crystal & space group & method & ΔE$_{g}$ (smallest vertical gap minus band gap, HSE06 with SOC) [eV] & HSE06 band gap reduction due to spin-orbit coupling [eV] \\
\hline
TlAsSe2 & Cc & HSE06 with spin-orbit coupling & 0.02 & 0.05 \\